First-principles data

We ran r2SCAN+rVV10 on Nb3Br8 in P-3m1 and found that its shortest Nb–Br bond length is 2.57 Å.

We ran r2SCAN on Mg2NbPt3 in P4/mmm, tetragonal and found that its width of the hyperbolic frequency range is 0.00 eV and its mean imaginary part of the interband dielectric function from 800 to 2500 nm is 39.

When ErNi2B2C in I4/mmm, tetragonal is calculated with r2SCAN, the ρλ figure of merit along the worst transport axis is 10.7 ×10⁻¹⁶ Ω m².

When SrCaAg2Cu2Si4 in C222 is calculated with PBEsol, the average volume per atom is 17.7 A^3/atom.

When NaInThCl6 in P-31c is calculated with r2SCAN+rVV10, the theoretical band gap Eg is 3.45 eV.

When Ni7Sn in P-6m2, hexagonal (-2.4% (0001) biaxial strain) is calculated with SevenNet-0 (machine-learned potential), the strain-induced change in total energy is 15.65 meV atom⁻¹ and the average in-plane stress (σxx + σyy)/2 (tensile > 0) is -9.470 GPa.

When Hf2N2Te in P21/m (elements: metals) is calculated with r2SCAN (remark: another defect is cheaper), the formation energy of the most stable exchange antisite pair is 11.11 eV.

We ran optB86b-vdW on Sr3Ta2O3S4 in P63 (remark: doubtful: it includes the strain energy of another functional's geometry) and found that its E_form is -2.33 eV per atom.

Experimentally, BaTiO3 (Pm-3m) has a C11 of 214 GPa (cubic), a C12 of 140 GPa (cubic) and a C44 of 108 GPa (cubic, single crystal, paraelectric phase). We ran r2SCAN on cubic BTO and found that its single-crystal elastic constant C11 is 316 GPa, its single-crystal elastic constant C12 is 114 GPa and its single-crystal elastic constant C44 is 133 GPa.

We ran HSE12s on ZrTaWMo in Pm and found that its density of states N(E) averaged over approximately EF ± 0.2 eV is 0.852 states/eV per atom and its average electron speed at the Fermi level is 4.520 10⁵ m/s.

We ran r2SCAN on MgAgAs in F-43m and found that its mean Bader charge on magnesium atoms is 1.63 e, its mean Bader charge on silver atoms is -0.09 e and its mean Bader charge on arsenic atoms is -1.54 e.

We ran r2SCAN with HSE06 band edges on C_N in β-NaFeO2-type magnesium tin nitride (Wyckoff site 4a, x = 0.08, y = 0.62, z = 0.38) and found that its trap depth Ec − Et (3+/+) is 2.09 eV, its trap level Et − Ev (+/0) is 0.54 eV, its trap depth Ec − Et (+/0) is 1.74 eV, its trap level Et − Ev (0/−) is 1.65 eV and its trap depth Ec − Et (0/−) is 0.62 eV.

When V4Co5As5 in I-4, tetragonal (T/K = 300) is calculated with r2SCAN, the third-order force as a percentage of the second-order force for classical thermal displacements is 13, the percent 4-phonon contribution to τ⁻¹ of heat-carrying phonons is 2 and the 100 × κC/(κP + κC) is 1.

We ran r2SCAN on VAsO5 in C2 and found that its net magnetic moment μ is 0.00 μ_B/atom.

We ran r2SCAN on Rb2Sn2Ge2O7 in P-3m1 and found that its E(VB) − E(VB−1) is 1.11 eV.

When BaAg3Sn in Imma is calculated with r2SCAN, the shortest Ag–Sn bond length is 2.76 Å, the closest Ag–Ag contact distance is 2.84 Å and the shortest Ba–Ag bond length is 3.47 Å.